Simulation summary

CsMnGa₂(PO₄)₃·2H₂O (C2/c, monoclinic) was studied in r2SCAN+U, where its magnetic moment equals 5.0 μB per formula unit.
Within r2SCAN, murchisite (Cr₅S₆) (P3̄1c, trigonal) is found to have a magnetic moment of 3.40 μB per formula unit.
Ti₂CrN₃ (P3̄m1, trigonal) was studied in PBEsol (remark: another spin order may be lower), where its magnetic moment equals 1.94 μB per formula unit.
Within r2SCAN, Rb2Sn2O3 (I213) is found to have a magnetic moment of 0.00 μB per formula unit.
Within r2SCAN, RbPbFeF₅ (Imma, orthorhombic) (remark: another spin order may be lower) is found to have a magnetic moment of 4.60 μB per formula unit.
Within r2SCAN, Gd6CoTe2 (P-62m) is found to have a magnetic moment of 46.64 μB per formula unit.
Hf₂Zr₃Si₅ (Cmcm, orthorhombic) was studied in r2SCAN, where its magnetic moment equals 0.00 μB per formula unit.
CuZn₅O₆ (Cm, monoclinic) was studied in BLYP, where its magnetic moment equals 0.00 μB per formula unit.